orthorhombic Sr₂Ag₂AsSb (space group Amm2) was studied in MACE-MPA-0 (machine-learned potential), where its cell volume equals 324.5 Å³, its number of formula units Z equals 2 and its volume per atom equals 27.04 Å³. Within DFT (PBEsol), rhombohedral GeSe (space group R3m) is found to have a unit cell volume (hexagonal axes, Z = 3) of 130.4 Å³. Within r2SCANh, tetragonal Ca₁₆TiGe₁₅N₃₂ (space group I4̄) is found to have a unit cell volume of 1682 Å³ and a number of formula units Z of 2. tetragonal Cr-Mn compound Cr₃Mn₄ (space group I4/mmm) was studied in r2SCAN+rVV10, where its volume of the unit cell equals 151.1 Å³ and its number of atoms in the cell equals 14. K3AlF6 (space group I4/m) was studied in r2SCAN0, where its volume of the unit cell equals 303.0 Å³ and its number of atoms in the cell equals 20. Within r2SCAN meta-GGA, cubic rhodium antimonide Rh₃Sb (space group Pm3̄m) is found to have a volume of the unit cell of 60.52 Å³, a number of atoms in the cell of 4 and a volume per atom of 15.13 Å³. tetragonal strontium titanium lead oxide Sr₃TiPbO₇ (space group I4mm) was studied in HSE06 hybrid DFT, where its unit cell volume (24 atoms) equals 341.3 Å³. tetragonal cadmium mercury selenide CdHgSe₂ (space group P4̄m2) was studied in DFT (PBE), where its cell volume V (4 atoms) equals 121.3 Å³.